Computed values

r2SCAN+rVV10 with HSE06 band edges predicts that α-Pt2Si (101) deposited on monoclinic Gd3BiO3 (20-1), fit 2 (remark: this method failed a lab check: a barrier's change between two metals on one substrate; 4f levels left out) has an electron Schottky barrier of 0.912 eV and a hole Schottky barrier of -0.291 eV.
hybrid DFT (HSE06) predicts that K2MnCl5 (I4mm) has a magnitude of the largest Mn magnetic moment within atomic spheres of 3.68 Bohr magnetons.
DFT (r2SCAN) predicts that UHfN2 (R-3m) has a N_6d(E_F) of U in states/(eV·U atom) of 0.26, a N_5f(E_F) of U in states/(eV·U atom) of 0.70, a N_5d(E_F) of Hf in states/(eV·Hf atom) of 0.22 and a N_2p(E_F) of N in states/(eV·N atom) of 0.047.
r2SCAN+U predicts that LiMoF6 (C2/m) has a N_v at 300 K of 2.2e+21 cm^-3, an energy separation to the next valence band of the same spin of 2.91 eV and a separation of the valence-band edges of the two spin channels of 2.97 eV.